H1 Ni2 (space group R-3m, no. 166)
functional: PBE
volume of the unit cell (hexagonal axes, Z = 3): 71.40 Å³
volume per atom: 7.934 Å³